DFT results

r2SCAN meta-GGA gives Pd3SrO6 (Cmmm) a bulk over shear modulus of 2.80, a longitudinal sound speed of 6.17 km/s, a transverse sound speed of 3.04 km/s, a mean sound speed of 3.41 km/s, a Debye temperature of 442 K and a minimum lattice thermal conductivity of 1.3 W/(m K).
r2SCAN meta-GGA gives IrRuO4 (I4_1md) a bulk over shear modulus of 2.58, a longitudinal sound speed of 6.76 km/s, a transverse sound speed of 3.41 km/s, a mean sound speed of 3.83 km/s, a Debye temperature of 520 K and a minimum lattice thermal conductivity of 1.6 W/(m K).
r2SCAN meta-GGA gives MgCd2S3 (Imm2) a bulk over shear modulus of 3.28, a longitudinal sound speed of 4.65 km/s, a transverse sound speed of 2.16 km/s, a mean sound speed of 2.44 km/s, a Debye temperature of 250 K and a minimum lattice thermal conductivity of 0.59 W/(m K).
r2SCAN meta-GGA predicts that Au3PtSr4 (Pmm2) (remark: metallic, and in good metals electrons carry most of the heat) has a bulk over shear modulus of 2.18, a longitudinal sound speed of 3.01 km/s, a transverse sound speed of 1.61 km/s, a mean sound speed of 1.79 km/s, a Debye temperature of 174 K and a minimum lattice thermal conductivity of 0.37 W/(m K).
r2SCAN meta-GGA predicts that PtGdAs (P6_3/mmc) (remark: metallic, and in good metals electrons carry most of the heat) has a bulk over shear modulus of 2.49, a longitudinal sound speed of 3.99 km/s, a transverse sound speed of 2.04 km/s, a mean sound speed of 2.29 km/s, a Debye temperature of 248 K and a minimum lattice thermal conductivity of 0.60 W/(m K).
r2SCAN meta-GGA gives AuPt2Mg3La3 (P-62m) (remark: metallic, and in good metals electrons carry most of the heat) a bulk over shear modulus of 2.78, a longitudinal sound speed of 3.59 km/s, a transverse sound speed of 1.77 km/s, a mean sound speed of 1.99 km/s, a Debye temperature of 205 K and a minimum lattice thermal conductivity of 0.48 W/(m K).
r2SCAN meta-GGA gives RhFe5 (C2/m) (remark: metallic, and in good metals electrons carry most of the heat) a bulk over shear modulus of 2.19, a longitudinal sound speed of 5.98 km/s, a transverse sound speed of 3.19 km/s, a mean sound speed of 3.56 km/s, a Debye temperature of 459 K and a minimum lattice thermal conductivity of 1.3 W/(m K).
r2SCAN meta-GGA gives Nb5S2 (C2/c) (remark: metallic, and in good metals electrons carry most of the heat) a bulk over shear modulus of 3.31, a longitudinal sound speed of 5.91 km/s, a transverse sound speed of 2.74 km/s, a mean sound speed of 3.09 km/s, a Debye temperature of 362 K and a minimum lattice thermal conductivity of 0.98 W/(m K).
r2SCAN meta-GGA predicts that Ga2CoMgBa (P4/mmm) (remark: metallic, and in good metals electrons carry most of the heat) has a bulk over shear modulus of 1.41, a longitudinal sound speed of 4.57 km/s, a transverse sound speed of 2.76 km/s, a mean sound speed of 3.05 km/s, a Debye temperature of 326 K and a minimum lattice thermal conductivity of 0.72 W/(m K).
r2SCAN meta-GGA gives Cu3ErBa2O6 (P4/mmm) a bulk over shear modulus of 2.21, a longitudinal sound speed of 4.97 km/s, a transverse sound speed of 2.64 km/s, a mean sound speed of 2.95 km/s, a Debye temperature of 360 K and a minimum lattice thermal conductivity of 0.96 W/(m K).
r2SCAN meta-GGA predicts that SnNb6Ta (Pm-3) (remark: metallic, and in good metals electrons carry most of the heat) has a bulk over shear modulus of 2.26, a longitudinal sound speed of 5.42 km/s, a transverse sound speed of 2.86 km/s, a mean sound speed of 3.20 km/s, a Debye temperature of 360 K and a minimum lattice thermal conductivity of 0.89 W/(m K).
r²SCAN+U gives PdNiSr2O5 (Cmc2_1) a bulk over shear modulus of 1.89, a longitudinal sound speed of 4.99 km/s, a transverse sound speed of 2.78 km/s, a mean sound speed of 3.09 km/s, a Debye temperature of 388 K and a minimum lattice thermal conductivity of 1.0 W/(m K).
r2SCAN meta-GGA gives filled skutterudite Fe4TbP12 (remark: metallic, and in good metals electrons carry most of the heat) a bulk over shear modulus of 1.31, a longitudinal sound speed of 7.92 km/s, a transverse sound speed of 4.88 km/s, a mean sound speed of 5.38 km/s, a Debye temperature of 669 K and a minimum lattice thermal conductivity of 1.7 W/(m K).
r²SCAN+U gives RuNiSr4O8 (Cmmm) a bulk over shear modulus of 1.96, a longitudinal sound speed of 6.15 km/s, a transverse sound speed of 3.39 km/s, a mean sound speed of 3.77 km/s, a Debye temperature of 473 K and a minimum lattice thermal conductivity of 1.3 W/(m K).
r2SCAN meta-GGA gives Sr2Ag2Zn3 (C2/m) (remark: metallic, and in good metals electrons carry most of the heat) a bulk over shear modulus of 2.30, a longitudinal sound speed of 3.26 km/s, a transverse sound speed of 1.71 km/s, a mean sound speed of 1.91 km/s, a Debye temperature of 196 K and a minimum lattice thermal conductivity of 0.44 W/(m K).
r²SCAN+rVV10 predicts that Bi3In3Ca2 (Pmmm) (remark: metallic, and in good metals electrons carry most of the heat) has a bulk over shear modulus of 3.73, a longitudinal sound speed of 2.78 km/s, a transverse sound speed of 1.23 km/s, a mean sound speed of 1.39 km/s, a Debye temperature of 136 K and a minimum lattice thermal conductivity of 0.31 W/(m K).
r2SCAN meta-GGA predicts that RhZr (Cmcm) (remark: metallic, and in good metals electrons carry most of the heat) has a bulk over shear modulus of 3.14, a longitudinal sound speed of 5.26 km/s, a transverse sound speed of 2.49 km/s, a mean sound speed of 2.80 km/s, a Debye temperature of 318 K and a minimum lattice thermal conductivity of 0.83 W/(m K). When RhZr (phase not stated) is measured, the Debye temperature is 300 K (calorimetric).
r2SCAN meta-GGA gives ZnMg2BN3 (P6_3/mmc) a bulk over shear modulus of 2.66, a longitudinal sound speed of 7.39 km/s, a transverse sound speed of 3.70 km/s, a mean sound speed of 4.15 km/s, a Debye temperature of 538 K and a minimum lattice thermal conductivity of 1.6 W/(m K).
r2SCAN meta-GGA predicts that Ti3Ga2N (P4132) (remark: metallic, and in good metals electrons carry most of the heat) has a bulk over shear modulus of 1.56, a longitudinal sound speed of 7.14 km/s, a transverse sound speed of 4.19 km/s, a mean sound speed of 4.65 km/s, a Debye temperature of 584 K and a minimum lattice thermal conductivity of 1.5 W/(m K).
r2SCAN meta-GGA gives Sn2Cu4Hf3 (P-62m) (remark: metallic, and in good metals electrons carry most of the heat) a bulk over shear modulus of 2.07, a longitudinal sound speed of 4.47 km/s, a transverse sound speed of 2.42 km/s, a mean sound speed of 2.70 km/s, a Debye temperature of 312 K and a minimum lattice thermal conductivity of 0.78 W/(m K).
r2SCAN meta-GGA predicts that Ca4Zn3 (R-3m) (remark: metallic, and in good metals electrons carry most of the heat) has a bulk over shear modulus of 1.61, a longitudinal sound speed of 4.14 km/s, a transverse sound speed of 2.41 km/s, a mean sound speed of 2.68 km/s, a Debye temperature of 263 K and a minimum lattice thermal conductivity of 0.54 W/(m K).
r2SCAN meta-GGA predicts that Ga3IrY3 (C2/m) (remark: metallic, and in good metals electrons carry most of the heat) has a bulk over shear modulus of 1.83, a longitudinal sound speed of 4.54 km/s, a transverse sound speed of 2.55 km/s, a mean sound speed of 2.84 km/s, a Debye temperature of 302 K and a minimum lattice thermal conductivity of 0.69 W/(m K).
r²SCAN+rVV10 predicts that ordered La3PSe0.5S1.5 (C2/m) (remark: metallic, and in good metals electrons carry most of the heat) has a bulk over shear modulus of 1.80, a longitudinal sound speed of 5.05 km/s, a transverse sound speed of 2.85 km/s, a mean sound speed of 3.17 km/s, a Debye temperature of 317 K and a minimum lattice thermal conductivity of 0.67 W/(m K).
r2SCAN meta-GGA gives BaZnO2 (P3121) a bulk over shear modulus of 2.56, a longitudinal sound speed of 4.94 km/s, a transverse sound speed of 2.50 km/s, a mean sound speed of 2.81 km/s, a Debye temperature of 326 K and a minimum lattice thermal conductivity of 0.84 W/(m K).